rhombohedral Au2GaMg4 [R-3m] | r2SCAN meta-GGA | cell volume V (hexagonal axes): 407.8 Å³ | number of formula units Z: 3
orthorhombic AcNiSn3 [Cmmm] | r2SCAN meta-GGA | unit-cell volume (Z = 4): 512.0 Å³
orthorhombic ClO3PbV [Pnma] | vdW-DF2 | cell volume V (Z = 4): 421.0 Å³
TaNbO5 [I4mm] | PET-OMAD-S (machine-learned potential) | cell volume V: 263.5 Å³ | number of atoms in the cell: 14
trigonal Cs2F6Ti [P-3m1] | r2SCAN meta-GGA | volume of the unit cell: 166.0 Å³ | number of atoms in the cell: 9 | volume per atom: 18.45 Å³
Na2CdSiO4 [I-4] | DFT (PBEsol) | unit-cell volume: 219.2 Å³ | number of atoms in the cell: 16
orthorhombic CdO3Zn2 [Immm] | MACE-MPA-0 (machine-learned potential) | volume of the conventional unit cell: 136.2 Å³ | number of atoms in the cell: 12
rhombohedral Hg2S5Te2Zn5 [R3m] | r2SCAN meta-GGA | unit cell volume (hexagonal axes, Z = 3): 1002 Å³
SnPtSSe3 [Cm] | r2SCAN+D3(BJ) | cell volume (12 atoms): 276.2 Å³
orthorhombic Al8IrPt2Rh5 [Fmmm] | DFT (PBEsol) | volume of the unit cell: 862.6 Å³ | number of formula units Z: 4 | volume per atom: 13.48 Å³
trigonal S5Se3Zn8 [P3m1] | DFT (PBEsol) | unit cell volume (16 atoms): 326.8 Å³
Sn [I4/mmm] | PET-OMAD-S (machine-learned potential) | unit cell volume: 295.2 Å³ | number of atoms in the cell: 8
trigonal CrO6WY [P-31c] | r2SCAN+U | volume of the conventional unit cell: 219.1 Å³ | number of formula units Z: 2
orthorhombic BaI2 [Pnma] | DFT (PBE) | unit-cell volume (Z = 4): 527.9 Å³ | volume per atom: 43.99 Å³
LaTh3Fe8Ge8 [P4/mmm] | r2SCAN meta-GGA | cell volume (Z = 1): 358.0 Å³
orthorhombic Ag2GeTe3 [Cmc2_1] | HSE06 hybrid DFT | volume of the conventional unit cell: 758.1 Å³ | number of formula units Z: 4